formula, symmetry, case, method, maximum first-shell bond length around chlorine [Å], volumetric strain [%]
C10H10Cl4N2Pt, C2/m, at 3 GPa, r²SCAN+D3(BJ), 2.749, -10.31